r2SCAN meta-GGA predicts that orthorhombic PtPb2CaO6 (Cmmm) has a Ca-3d N(EF) per eV per Ca atom of 0.008, a Pb-6s N(EF) per eV per Pb atom of 0.023, a Pb-6p N(EF) per eV per Pb atom of 0.001, a Pt-5d N(EF) per eV per Pt atom of 0.80 and an O-2p N(EF) per eV per O atom of 0.037.
r2SCAN meta-GGA predicts that monoclinic ZnFeSc4 (C2/c) has a Sc-3d N(EF) per eV per Sc atom of 0.71, a Fe-3d N(EF) per eV per Fe atom of 0.57 and a Zn-3d N(EF) per eV per Zn atom of 0.012.
r2SCAN meta-GGA gives orthorhombic AlPtPr (Pnma) a Pr-5d N(EF) per eV per Pr atom of 0.85, a Pt-5d N(EF) per eV per Pt atom of 0.17 and an Al-3p N(EF) per eV per Al atom of 0.49.
r2SCAN+rVV10 predicts that hexagonal RhLa6Sb2 (P-62m) has a La-5d N(EF) per eV per La atom of 1.02, a La-4f N(EF) per eV per La atom of 0.093, a Rh-4d N(EF) per eV per Rh atom of 0.27, a Sb-5s N(EF) per eV per Sb atom of 0.017 and a Sb-5p N(EF) per eV per Sb atom of 0.13.
r2SCAN meta-GGA gives hexagonal FeSc6Ge2 (P-62m) a Sc-3d N(EF) per eV per Sc atom of 0.44, a Fe-3d N(EF) per eV per Fe atom of 0.18, a Ge-4s N(EF) per eV per Ge atom of 0.005 and a Ge-4p N(EF) per eV per Ge atom of 0.087.
r2SCAN meta-GGA gives Sc5ZrCu4 (P4/mmm) a Sc-3d N(EF) per eV per Sc atom of 0.76, a Zr-4d N(EF) per eV per Zr atom of 1.25 and a Cu-3d N(EF) per eV per Cu atom of 0.090.
r2SCAN meta-GGA gives hexagonal NiY2As2 (P6_3/mmc) an Y-4d N(EF) per eV per Y atom of 0.35, a Ni-3d N(EF) per eV per Ni atom of 0.25, an As-4s N(EF) per eV per As atom of 0.001 and an As-4p N(EF) per eV per As atom of 0.072.
r2SCAN meta-GGA predicts that SrPd4Sn6 (I-42m) has a Sr-4d N(EF) per eV per Sr atom of 0.31, a Pd-4d N(EF) per eV per Pd atom of 0.28, a Sn-5s N(EF) per eV per Sn atom of 0.13 and a Sn-5p N(EF) per eV per Sn atom of 0.42.
r2SCAN meta-GGA gives trigonal palladium trifluoride (PdF3) (P321) a Pd-4d N(EF) per eV per Pd atom of 0.57 and a F-2p N(EF) per eV per F atom of 0.10.
r2SCAN meta-GGA predicts that orthorhombic V3HfB4 (Pmm2) has a Hf-5d N(EF) per eV per Hf atom of 0.31, a V-3d N(EF) per eV per V atom of 0.60 and a B-2p N(EF) per eV per B atom of 0.042.
r2SCAN meta-GGA predicts that orthorhombic Zn3Au2Ag3 (Pmmm) has an Ag-4d N(EF) per eV per Ag atom of 0.040, an Au-5d N(EF) per eV per Au atom of 0.063 and a Zn-3d N(EF) per eV per Zn atom of 0.005.
r2SCAN+rVV10 gives trigonal V2TaSe2S4 (P3m1) a Ta-5d N(EF) per eV per Ta atom of 0.77, a V-3d N(EF) per eV per V atom of 0.26, a Se-4p N(EF) per eV per Se atom of 0.16 and a S-3p N(EF) per eV per S atom of 0.018.